- orthorhombic gallium arsenate (GaAsO₄) (C222₁, no. 20): r²SCAN shear elastic modulus 20.9 GPa, E-modulus 45.6 GPa, transverse contraction ratio 0.09, mass per unit volume 3.90 g/cm3, B 18.6 GPa, A_U 1.8 [measured: GaAsO4 (hexagonal, P3121): density = 4.2 g/cm³ (calculated from X-ray cell)]
- tetragonal Fe₁₂Pd₄N₃ (P4/mmm, no. 123): r²SCAN shear elastic modulus 47 GPa, E-modulus 130 GPa
- rhombohedral FeAlO₃ (R3c, no. 161): r²SCAN shear elastic modulus 119 GPa, E-modulus 305 GPa
- orthorhombic BeGeN₂ (Pna2₁, no. 33): r²SCAN shear elastic modulus 157 GPa, E-modulus 377 GPa
- YTe2 (P4/nmm): r2SCAN+rVV10 shear elastic modulus 27.8 GPa, E-modulus 73.0 GPa, transverse contraction ratio 0.31, mass per unit volume 6.59 g/cm3, B 64.7 GPa, A_U 0.65
- hexagonal Ta₃SbSe₆ (P6₃22, no. 182): r2SCAN+rVV10 shear elastic modulus 43 GPa, E-modulus 108 GPa
- tetragonal Sr₃CaMn₂O₅S₂ (I4̄m2, no. 119): r²SCAN shear elastic modulus 33.8 GPa, E-modulus 90.5 GPa, transverse contraction ratio 0.34, mass per unit volume 4.30 g/cm3, B 91.7 GPa, A_U 3.4
- monoclinic Rb₂FeI₄ (P2₁, no. 4): r2SCAN+U+rVV10 shear elastic modulus 4.2 GPa, E-modulus 11.0 GPa, transverse contraction ratio 0.33, mass per unit volume 4.06 g/cm3, B 10.2 GPa, A_U 3.8
- FeRh3 (P63/mmc): r²SCAN shear elastic modulus 106 GPa, E-modulus 277 GPa, transverse contraction ratio 0.31, mass per unit volume 11.2 g/cm3, B 243 GPa, A_U 0.33
- orthorhombic Mg₂Pd₃Au₃ (Pmmm, no. 47): r²SCAN shear elastic modulus 55.1 GPa, E-modulus 146 GPa, transverse contraction ratio 0.33, mass per unit volume 12.4 g/cm3, B 140 GPa, A_U 0.75
- L21 Ru₂TaAl: r²SCAN shear elastic modulus 150 GPa, E-modulus 378 GPa, transverse contraction ratio 0.26, mass per unit volume 11.7 g/cm3, B 261 GPa, A_U 0.01
- trigonal SrSiTeO₆ (P3̄1c, no. 163): r²SCAN shear elastic modulus 63.7 GPa, E-modulus 163 GPa, transverse contraction ratio 0.28, mass per unit volume 4.88 g/cm3, B 112 GPa, A_U 1.3
- BaB2Se6 (Cmce): r²SCAN shear elastic modulus 11.8 GPa, E-modulus 30.6 GPa, transverse contraction ratio 0.30, mass per unit volume 4.55 g/cm3, B 22.1 GPa, A_U 4.7
- orthorhombic SrY₂Se₃ (Immm, no. 71): r2SCAN+rVV10 shear elastic modulus 41.2 GPa, E-modulus 104 GPa, transverse contraction ratio 0.26, mass per unit volume 5.48 g/cm3, B 72.0 GPa, A_U 1.9
- rhombohedral NiIrF₆ (R3̄, no. 148): r²SCAN shear elastic modulus 31 GPa, E-modulus 76 GPa
- Cu3Si (Pmmn): r²SCAN shear elastic modulus 66.2 GPa, E-modulus 175 GPa, transverse contraction ratio 0.32, mass per unit volume 7.80 g/cm3, B 163 GPa, A_U 0.05
- orthorhombic BaPd₅Ge₂ (Immm, no. 71): r²SCAN shear elastic modulus 38.2 GPa, E-modulus 101 GPa, transverse contraction ratio 0.32, mass per unit volume 9.07 g/cm3, B 94.3 GPa, A_U 0.51
- triclinic C₆H₅NO₇PbS (P1̄, no. 2): r2SCAN+rVV10 shear elastic modulus 9.8 GPa, E-modulus 25.9 GPa, transverse contraction ratio 0.32, mass per unit volume 3.24 g/cm3, B 21.8 GPa, A_U 1.7
- monoclinic Mg₃IrGa₃ (C2/m, no. 12): r²SCAN shear elastic modulus 24.0 GPa, E-modulus 64.1 GPa, transverse contraction ratio 0.34, mass per unit volume 6.07 g/cm3, B 61.0 GPa, A_U 2.6
- triclinic CrP₄O₁₂ (P1̄, no. 2): r2SCAN+U shear elastic modulus 31.8 GPa, E-modulus 71.8 GPa, transverse contraction ratio 0.13, mass per unit volume 2.69 g/cm3, B 28.1 GPa, A_U 1.3
- tetragonal ordered HfNiCuIn₀.₅Al₀.₅ (P4̄m2, no. 115): r²SCAN shear elastic modulus 62.9 GPa, E-modulus 166 GPa, transverse contraction ratio 0.32, mass per unit volume 10.4 g/cm3, B 155 GPa, A_U 0.78
- InAl3Sb4 (P-43m): r²SCAN shear elastic modulus 30 GPa, E-modulus 75 GPa
- tetragonal Mg₂Ta₂FeCoIr₂ (P4̄m2, no. 115): r²SCAN shear elastic modulus 88.8 GPa, E-modulus 227 GPa, transverse contraction ratio 0.28, mass per unit volume 12.8 g/cm3, B 171 GPa, A_U 0.54
- wurtzite mercury sulfide: r2SCAN+rVV10 shear elastic modulus 13.2 GPa, E-modulus 37.0 GPa, transverse contraction ratio 0.40, mass per unit volume 7.54 g/cm3, B 61.5 GPa, A_U 0.31 [measured: HgS (phase not stated): density = 8.1 g/cm³; HgS (α (cinnabar), P3121): bulk modulus = 19.4 GPa (298 K)]
- rhombohedral Zr₆CON₂ (R3, no. 146): r²SCAN shear elastic modulus 113 GPa, E-modulus 284 GPa, transverse contraction ratio 0.26, mass per unit volume 6.83 g/cm3, B 194 GPa, A_U 0.01
- trigonal Ge₃Se₅ (P3̄m1, no. 164): r²SCAN shear elastic modulus 14 GPa, E-modulus 36 GPa
- Cu6TaVS8 (P-4m2): r²SCAN shear elastic modulus 27.4 GPa, E-modulus 68.2 GPa, transverse contraction ratio 0.24, mass per unit volume 4.50 g/cm3, B 44.4 GPa, A_U 0.57
- TaFeAs (Pnma): r²SCAN shear elastic modulus 83 GPa
- orthorhombic Sr₃Au₂Sn₃ (Cmcm, no. 63): r²SCAN shear elastic modulus 29.8 GPa, E-modulus 74.8 GPa, transverse contraction ratio 0.25, mass per unit volume 7.41 g/cm3, B 50.1 GPa, A_U 0.11
- orthorhombic Ca₃NbN₃ (Cmcm, no. 63): r²SCAN shear elastic modulus 48.1 GPa, E-modulus 122 GPa, transverse contraction ratio 0.26, mass per unit volume 3.55 g/cm3, B 84.6 GPa, A_U 0.50
- Y3Mg3PtZn2 (P-62m): r²SCAN shear elastic modulus 26.4 GPa, E-modulus 69.9 GPa, transverse contraction ratio 0.32, mass per unit volume 5.50 g/cm3, B 65.9 GPa, A_U 1.3
- Y2Te3 (C2/m): r2SCAN+rVV10 shear elastic modulus 24.2 GPa, E-modulus 59.5 GPa, transverse contraction ratio 0.23, mass per unit volume 5.39 g/cm3, B 36.6 GPa, A_U 0.33